We ran r2SCAN+U on PuVO3 in P-1 and found that its net moment is 0.00 μB/atom. We ran r2SCAN on Sc2ZnIn3 in Fmmm and found that its resistivity times mean free path along worst axis is 19.1 ×10⁻¹⁶ Ω m².